We ran r²SCAN+rVV10 on C2H6O (space group Pc) and found that its elastic constant C46 is -1.2 GPa.
We ran r²SCAN on CsCo2P2 (space group I4/mmm) and found that its elastic constant C11 is 148 GPa, its elastic constant C12 is 39.2 GPa, its elastic constant C13 is 29.5 GPa, its elastic constant C33 is 88.2 GPa, its elastic constant C44 is 35.0 GPa and its elastic constant C66 is 71.1 GPa.
When ScIn3S6 (space group P21/m) is calculated with r²SCAN, the elastic constant C46 is 5.5 GPa.
When Ti8AgZn3 (space group P4/mmm) is calculated with r²SCAN, the elastic constant C11 is 200 GPa, the elastic constant C12 is 53.6 GPa, the elastic constant C13 is 112 GPa, the elastic constant C33 is 144 GPa, the elastic constant C44 is 113 GPa and the elastic constant C66 is 44.1 GPa.
We ran r²SCAN on moganite (silicon dioxide) (space group C2/c, No. 15) and found that its elastic constant C46 is 9.4 GPa.
When TiCuSiP (space group P4/nmm, No. 129) is calculated with r²SCAN, the elastic constant C11 is 289 GPa, the elastic constant C12 is 99.5 GPa, the elastic constant C13 is 85.0 GPa, the elastic constant C33 is 204 GPa, the elastic constant C44 is 87.7 GPa and the elastic constant C66 is 119 GPa.
When K₂Cd(SeO₃)₂ (space group R3̄m, No. 166) is calculated with r²SCAN, the elastic constant C11 is 108 GPa, the elastic constant C12 is 43.6 GPa, the elastic constant C13 is 24.6 GPa, the elastic constant C33 is 70.9 GPa, the elastic constant C44 is 13.5 GPa and the elastic constant C14 is -1.0 GPa.
When Rb2Co(H2P2O7)2·2H2O (space group P-1) is calculated with r²SCAN+U, the elastic constant C24 is 3.0 GPa, the elastic constant C25 is 3.5 GPa, the elastic constant C26 is -3.7 GPa, the elastic constant C34 is 5.3 GPa, the elastic constant C35 is 4.9 GPa and the elastic constant C36 is 2.0 GPa.